Ru₃Ta (space group P6₃/mmc)
functional: r2SCAN
unit-cell volume: 116.2 Å³
number of formula units Z: 2